Simulation summary

* Sb3ScTe6 (R-3m): r2SCAN+rVV10 elastic constant C11 75.2 GPa, elastic constant C12 19.4 GPa, elastic constant C13 17.0 GPa, elastic constant C33 33.7 GPa, elastic constant C44 16.9 GPa, elastic constant C14 8.3 GPa
* O12Y4Zr3 (P1): r2SCAN elastic constant C45 -1.3 GPa, elastic constant C46 0.9 GPa, elastic constant C56 3.8 GPa
* InMg2MoO6 (P1): r2SCAN+U elastic constant C11 289 GPa, elastic constant C12 126 GPa, elastic constant C13 99.1 GPa, elastic constant C22 268 GPa, elastic constant C23 103 GPa, elastic constant C33 256 GPa
* BaSrZr2O6 (Cmmm): r2SCAN elastic constant C44 90.9 GPa, elastic constant C55 88.0 GPa, elastic constant C66 86.1 GPa
* (NH4)2Zn2P6O18·8H2O (P-1): r2SCAN+rVV10 elastic constant C11 68.9 GPa, elastic constant C12 23.6 GPa, elastic constant C13 23.3 GPa, elastic constant C22 63.0 GPa, elastic constant C23 34.0 GPa, elastic constant C33 65.9 GPa
* Al3Fe2La3 (C2/m): r2SCAN elastic constant C11 103 GPa, elastic constant C12 55.2 GPa, elastic constant C13 3.7 GPa, elastic constant C22 105 GPa, elastic constant C23 44.9 GPa, elastic constant C33 99.4 GPa
* ClNaO2 (C2/c): r2SCAN elastic constant C44 8.7 GPa, elastic constant C55 17.0 GPa, elastic constant C66 11.1 GPa, elastic constant C15 -14.8 GPa, elastic constant C25 -0.9 GPa, elastic constant C35 -7.4 GPa
* LiAs (P21/c): r2SCAN elastic constant C46 3.9 GPa
* N2PdPtSr2 (Pmmm): r2SCAN elastic constant C11 324 GPa, elastic constant C12 68.9 GPa, elastic constant C13 47.5 GPa, elastic constant C22 224 GPa, elastic constant C23 45.9 GPa, elastic constant C33 118 GPa
* CaO8P2SrV (P-1): r2SCAN+U elastic constant C24 -8.2 GPa, elastic constant C25 2.2 GPa, elastic constant C26 6.7 GPa, elastic constant C34 6.0 GPa, elastic constant C35 4.9 GPa, elastic constant C36 2.7 GPa
* Ba3O9Sb2Sr (P-3m1): r2SCAN elastic constant C11 208 GPa, elastic constant C12 71.6 GPa, elastic constant C13 76.6 GPa, elastic constant C33 168 GPa, elastic constant C44 77.1 GPa, elastic constant C14 -12.3 GPa
* BGa2Ru2Sr (P4/mmm): r2SCAN elastic constant C11 319 GPa, elastic constant C12 75.0 GPa, elastic constant C13 41.6 GPa, elastic constant C33 170 GPa, elastic constant C44 66.5 GPa, elastic constant C66 94.9 GPa
* ordered Ga0.7Al0.3 (C2/m): r2SCAN elastic constant C44 16.4 GPa, elastic constant C55 12.3 GPa, elastic constant C66 7.1 GPa, elastic constant C15 5.1 GPa, elastic constant C25 -3.3 GPa, elastic constant C35 6.6 GPa
* As4HfNi2Pd2TiZr (Pm): r2SCAN elastic constant C11 205 GPa, elastic constant C12 103 GPa, elastic constant C13 90.9 GPa, elastic constant C22 220 GPa, elastic constant C23 108 GPa, elastic constant C33 251 GPa
* Mg2NbNi3Sb3 (Cc): r2SCAN elastic constant C44 71.0 GPa, elastic constant C55 71.3 GPa, elastic constant C66 71.4 GPa, elastic constant C15 -1.1 GPa, elastic constant C25 0.9 GPa, elastic constant C35 -0.5 GPa
* Ca2Os2O7 (C2): r2SCAN elastic constant C44 87.0 GPa, elastic constant C55 88.1 GPa, elastic constant C66 93.0 GPa, elastic constant C15 -21.2 GPa, elastic constant C25 13.1 GPa, elastic constant C35 -9.9 GPa
* Ga3Sr2Zn2 (C2/m): r2SCAN elastic constant C46 4.8 GPa
* Al2AsY5 (I4/mcm): r2SCAN elastic constant C11 109 GPa, elastic constant C12 11.5 GPa, elastic constant C13 50.5 GPa, elastic constant C33 68.2 GPa, elastic constant C44 40.7 GPa, elastic constant C66 30.5 GPa
* MnS3Ti (R-3): r2SCAN elastic constant C11 135 GPa, elastic constant C12 49.8 GPa, elastic constant C13 50.9 GPa, elastic constant C33 134 GPa, elastic constant C44 37.9 GPa, elastic constant C14 -4.2 GPa
* AlAuY2 (Amm2): r2SCAN elastic constant C44 19.7 GPa, elastic constant C55 54.1 GPa, elastic constant C66 64.3 GPa
* C4H4N4O2Zn (P21/c): r2SCAN+rVV10 elastic constant C11 25.5 GPa, elastic constant C12 18.3 GPa, elastic constant C13 10.2 GPa, elastic constant C22 53.0 GPa, elastic constant C23 12.0 GPa, elastic constant C33 27.0 GPa
* CrRh7 (Fm-3m): r2SCAN elastic constant C11 407 GPa, elastic constant C12 183 GPa, elastic constant C44 192 GPa
* AlSbSe4 (C2/m): r2SCAN+rVV10 elastic constant C11 23.7 GPa, elastic constant C12 16.9 GPa, elastic constant C13 24.4 GPa, elastic constant C22 105 GPa, elastic constant C23 31.3 GPa, elastic constant C33 109 GPa
* Ni4ZnAl (C2/m): r2SCAN elastic constant C11 320 GPa, elastic constant C12 106 GPa, elastic constant C13 145 GPa, elastic constant C22 302 GPa, elastic constant C23 147 GPa, elastic constant C33 272 GPa